Simulation summary

## orthorhombic PuRe2SiC (Cmcm)
r²SCAN results
energy above hull: 0.0 meV/atom
cohesive energy: 6.54 eV/atom
states at Fermi level: 0.62 per eV per atom
unenhanced Sommerfeld coefficient: 7.35 mJ/(mol K²)
density: 13.88 g/cm³
formation energy with spin-orbit coupling: -0.414 eV/atom

## amorphous In14As5Se72Te9
r2SCAN+rVV10 results
remark: a learned potential made the glass
vibrational entropy at 300 K: 5.30 k_B per atom
zero-point energy: 23.1 meV/atom